Computed values

Crystal  Symmetry  Case  Method  Valence band maximum below the vacuum level [eV]
SrAlSiH(11-20) surface  P3m1  -  r²SCAN  4.11
NaLuS2(10-14) surface  R-3m  S termination above NaLu, from the bulk band edges  HSE06  5.78
Y3Mn2Sb3O14(10-14) surface  R-3m  half a layer of O termination above 2 O and YMn2Sb, from the bulk band edges  HSE06  5.56
La3AgSiS7(10-10) surface  P63  half a layer of Ag termination above S, from the bulk band edges  HSE06  5.41